Calculated properties

HSE predicts that a hydrogen interstitial (H<sub>i</sub>) in In1 La1 S3 (Pnma) has an ε(+1/-1) − E<sub>v</sub> of 1.68 eV and an E<sub>c</sub> − ε(+1/-1) of 0.11 eV.

DD-RSH-CAM gives Al on Mg's site in SrMgSi (Pnma) an ε(+1/0) − E<sub>v</sub> of 0.27 eV and a donor ionization energy (+1/0) of 0.00 eV.

HSE predicts that an iron-on-copper substitution (Fe<sub>Cu</sub>) in Ba1 Cu2 O2 (I4<sub>1</sub>/amd) has an ε(+1/0) − E<sub>v</sub> of 1.44 eV and a donor ionization energy (+1/0) of 1.15 eV.

DD-RSH-CAM predicts that an aluminum-on-magnesium substitution (Al<sub>Mg</sub>) in Ba1 Mg3 N4 Ti1 (Cm) (crystallographic site 2a located at 0.65, 0, 0.83) (remark: further charges may be stable) has an ε(+1/0) − E<sub>v</sub> of 3.31 eV.